First-principles data

A15 Ti3Ir (Pm-3n) by HISS → unit cell volume (8 atoms) 123.0 Å³, volume per atom 15.37 Å³
MgZrV2O6 (P1) by r²SCAN+U → unit cell volume 108.0 Å³, number of formula units Z 1
ErMn2Ge2 (I4/mmm) by vdW-DF-cx → unit cell volume 159.8 Å³, number of formula units Z 2, volume per atom 15.98 Å³
VCu₂RbS₄ (Ama2) by PBEsol → unit cell volume 705.6 Å³, number of atoms in the cell 32, volume per atom 22.05 Å³
C₈H₁₀Cd₂N₄O₁₀S (P1̄) by r²SCAN+rVV10 → cell volume 733.6 Å³, number of formula units Z 2
Ga₂HgPo₄ (I4̄2m) by PBEsol → cell volume (Z = 2) 472.9 Å³
RuMoHf₂ (P4/mmm) by SevenNet-l3i5 (machine-learned potential) → cell volume V 70.96 Å³, number of atoms in the cell 4
HgPbSe₂ (C2/m) by WC → unit cell volume 410.9 Å³, number of atoms in the cell 16, volume per atom 25.68 Å³